DFT results

- Ba3SrLa4N4Se4 [P1]: r²SCAN cell volume 475.1 Å³, number of formula units Z 1
- Sr2CaPbO [#123]: MACE-MPA-0 (machine-learned potential) cell volume (Z = 1) 132.7 Å³